Pb2TeCl2 (Pnma) by hybrid DFT (HSE06) → computed E<sub>g</sub> (direct) 2.22 eV
Ca<sub>3</sub>NF<sub>3</sub> (Pm-3m, cubic) by r2SCAN shifted to the HSE06 gap → optical absorption edge at 10 μm⁻¹ (direct transitions only) 3.83 eV, absorption coefficient at 589 nm from direct transitions 0.00 per μm, ideal solar conversion efficiency of a 0.5 micron thick PV cell without phonon-assisted absorption 1.5 %
P42/mnm SnO2(110) on F-43m AlP(110) by r2SCAN+rVV10 → separation work 1.75 J/m^2, shortest interfacial contact distance 1.69 Å, interfacial dipole 1.01 eV
germanium monosulfide monolayer in contact with silver(110) by r2SCAN+rVV10 with HSE06 band edges (remark: this method failed a lab check: a barrier's change between two contacts, against spectra) → Schottky barrier height for electrons 0.774 eV, Schottky barrier height for holes 1.625 eV
Sn<sub>2</sub>InRh<sub>2</sub>NiLa<sub>3</sub> (Amm2, orthorhombic) by DFT (r2SCAN) → unscreened Drude ħω_p 2.87 eV, lowest unscreened intraband plasma energy over electric-field directions 2.40 eV, lowest plasmon excitation energy 13.01 eV, solar absorptance of an opaque sample 46 %, daylight transmittance of a 10 nm film 23 %, bandwidth of hyperbolic dispersion 0.00 eV
monoclinic HfO2 (P21/c), Hf vacancy by DFT (r2SCAN) (remark: the host may rearrange around v_Hf(-1); v_Hf(-4) may not be converged) → transition level (−/4−) above E<sub>v</sub> 1.25 eV
ScYO<sub>2</sub>Se (P2<sub>1</sub>/m, monoclinic) by DFT (r2SCAN) → Se-site V<sub>zz</sub> 4.02 ×10²¹ V/m², asymmetry parameter η of the Se EFG tensor 0.53
LiCoSe<sub>2</sub>O<sub>8</sub> (C2/m, monoclinic) by r2SCAN+U → Co quadrupolar coupling magnitude 194 MHz, highest nuclear quadrupole resonance frequency of cobalt 41.0 MHz, Se-site V<sub>zz</sub> -6.03 ×10²¹ V/m², asymmetry parameter η of the Se EFG tensor 0.44